Computed values

Ti2PtLiIn2 (P-6m2)
functional: rSCAN
unit-cell volume (Z = 1): 104.5 Å³